Computed values

Calculations on CuAgSn6 (#148) with DFT-HSE06 yield a volume of the unit cell (hexagonal axes) of 591.0 Å³, a number of atoms in the cell of 24 and a volume per atom of 24.63 Å³.
With r2SCAN+rVV10, we obtain for Sc4SiN3 (#194) a unit cell volume of 209.8 Å³, a number of formula units Z of 2 and a volume per atom of 13.11 Å³.
Calculations on Sr2AlSbO5 (P4/nmm) with DFT-r2SCAN yield a cell volume V of 290.5 Å³, a number of atoms in the cell of 18 and a volume per atom of 16.14 Å³.
Calculations on ThMnC (#131) with DFT-PBE yield a unit cell volume of 106.0 Å³ and a number of atoms in the cell of 6.